Q: What does DFT-r2SCAN give for a (001) slab of MgO4RhSc (#74) (top layer half a layer of Mg, then Rh2O4, from the bulk band edges)?
A: The conduction band minimum below the vacuum level is 2.56 eV.

Task: estimate the DFT-HSE06 result for a (100) slab of inverse trirutile Cr2O6W (top layer 3 O, then Cr2W, from the bulk band edges).
Answer: conduction band minimum below the vacuum level 5.69 eV

Q: What does r²SCAN+D3(BJ) give for an isolated sheet of boron monoselenide (#164) (2 layers)?
A: The conduction band minimum below the vacuum level is 2.75 eV.

Task: estimate the DFT-HSE06 result for the (100) surface of Zn2HfO4 (C2/m) (ending in Zn over O, from the bulk band edges).
Answer: conduction band minimum below the vacuum level 2.58 eV

Q: What does DFT-HSE06 give for a (001) slab of antimony(III) sulfide (#2) (top layer S, then S and Sb, from the bulk band edges)?
A: The conduction band minimum below the vacuum level is 3.45 eV.

Q: What does DFT-HSE06 give for the (11-20) surface of YBi2ScO6 (R3) (ending in O over O and O, from the bulk band edges)?
A: The conduction band minimum below the vacuum level is 2.73 eV.

Task: estimate the DFT-HSE06 result for a (111) slab of double perovskite YNMO (top layer 3 O, then O, from the bulk band edges).
Answer: conduction band minimum below the vacuum level 4.05 eV

Q: What does MS1 give for a (010) slab of CaCd2Cs2S4 (#12) (8.4 Å film)?
A: The conduction band minimum below the vacuum level is 2.28 eV.

Q: What does DFT-HSE06 give for the (103) surface of BaLuCuFeO5 (P4mm) (ending in half a plane of O over Ba, O and Fe, from the bulk band edges)?
A: The conduction band minimum below the vacuum level is 2.68 eV.

Task: estimate the DFT-HSE06 result for a (010) slab of strontium germanate (#2) (top layer 3 O, then 2 Sr, from the bulk band edges).
Answer: conduction band minimum below the vacuum level 1.69 eV

Q: What does DFT-r2SCAN give for the (10-11) surface of Ca4RuO6 (R-3c) (ending in Ca over O, from the bulk band edges)?
A: The conduction band minimum below the vacuum level is 2.54 eV.

Q: What does DFT-HSE06 give for a (100) slab of Ag2GeSTe2 (#36) (top layer Te, then Ag, from the bulk band edges)?
A: The conduction band minimum below the vacuum level is 4.56 eV.

Task: estimate the DFT-HSE06 result for a (11-20) slab of CoLaO6Se (#149) (top layer O, then O and O, from the bulk band edges).
Answer: conduction band minimum below the vacuum level 3.16 eV

Q: What does optB86b-vdW give for a (100) slab of Mg2N3Ta (#36) (15.2 Å film)?
A: The conduction band minimum below the vacuum level is 2.22 eV.

Q: What does DFT-r2SCAN give for a (101) slab of F2Fe2OSe2Sr2 (#139) (top layer FeO, then Sr, from the bulk band edges)?
A: The conduction band minimum below the vacuum level is 2.51 eV.

Q: What does DFT-r2SCAN give for a (11-23) slab of huntite-type holmium aluminum borate (top layer O, then 2 O, O and Ho, from the bulk band edges) (remark: 4f levels left out)?
A: The conduction band minimum below the vacuum level is 1.41 eV.